MnNi4Ga [C2/m] by DFT-r2SCAN => Fermi-level DOS projected onto Mn 3d orbitals (per eV per Mn atom) 0.32, Fermi-level DOS projected onto Ni 3d orbitals (per eV per Ni atom) 0.73, Fermi-level DOS projected onto Ga 4s orbitals (per eV per Ga atom) 0.067, Fermi-level DOS projected onto Ga 4p orbitals (per eV per Ga atom) 0.18
Y2ScPd [P4/mmm, tetragonal] by DFT-r2SCAN => modulus of rigidity 30.8 GPa, modulus of elasticity in tension 79.3 GPa, Poisson coefficient 0.29, crystallographic density Dx 5.34 g/cm3, B 60.7 GPa, universal anisotropy index (5G_V/GR + KV/KR − 6) 0.38